DFT results

FeMo6Se8 [P1] was studied in DFT-r2SCAN, where its formation energy equals -0.6 eV per atom. RbKAuSb [Ama2] was studied in r²SCAN+rVV10, where its formation energy equals -0.6 eV per atom. LiScTl2 [P4/mmm] was studied in DFT-r2SCAN, where its formation energy equals -0.3 eV per atom. L12 NbRh₃ was studied in revPBE+D3, where its formation energy equals -0.6 eV per atom. Mo₃Ir [P2/m] was studied in DFT-r2SCAN, where its formation energy equals 0.0 eV per atom. Within vdW-DF3-opt2, Ir2CdAl [P4/mmm] is found to have a formation energy of -0.4 eV per atom. zircon dysprosium orthovanadate was studied in DFT-PBEsol, where its formation energy equals -3.0 eV per atom. Within DFT-r2SCAN, K₂RhO₂F [P3̄m1] is found to have a formation energy of -1.8 eV per atom. Within DFT-r2SCAN, Zn₃In₂O₄ [R3̄m] is found to have a formation energy of -1.4 eV per atom. TiRhIrSn [I4̄m2] was studied in DFT-r2SCAN, where its formation energy equals -0.7 eV per atom. W2IrRh [I4/mmm] was studied in RPA@r²SCAN, where its formation energy equals -0.2 eV per atom. Ba2Cu2AsSb [Pmma] was studied in DFT-r2SCAN, where its formation energy equals -0.9 eV per atom. tellurium disulfide [R3̄m] was studied in DFT-HSE06, where its formation energy equals 0.2 eV per atom. Within DFT-r2SCAN, Ca₃LaAl₈ [R3m] is found to have a formation energy of -0.4 eV per atom. Ti₂Ta₂W₂C₃ [C2/m] was studied in optB88-vdW (remark: doubtful: it includes the strain energy of another functional's geometry), where its formation energy equals -0.6 eV per atom. Within DFT-r2SCAN, YMn₂CP [Cmcm] is found to have a formation energy of -0.7 eV per atom. Within DFT-r2SCAN, Ti6Ga2C [P4/mmm] is found to have a formation energy of -0.5 eV per atom. Within DFT-r2SCAN, Ba2YTiO6 [Fm-3m] is found to have a formation energy of -3.2 eV per atom. Within AM05, orthorhombic osmium diboride [Pmmn] is found to have a formation energy of -0.2 eV per atom. lithium tetraselenophosphate [I4̄2m] was studied in PET-OMAD-S (machine-learned potential), where its formation energy equals -0.7 eV per atom. Within DFT-r2SCAN, Cs₂SrSnO₄ [I4̄] is found to have a formation energy of -2.0 eV per atom. In3S4 [C2/m] was studied in DFT-HSE06, where its formation energy equals -0.6 eV per atom. Within HSE06+D3, gadolinium monoarsenide [Fm3̄m] is found to have a formation energy of -1.8 eV per atom. Experimentally, it has a formation enthalpy of -74.4 kcal/mol (NaCl structure). Within DFT-r2SCAN, NbVPd₁₄ [P4/mmm] is found to have a formation energy of -0.2 eV per atom.